When AlAs (0.7 µm, 5e15 cm⁻³ doping) is calculated with VASP (mBJ) (remark: an upper limit), the log10 of the tunnelling current at breakdown is -20 A/cm².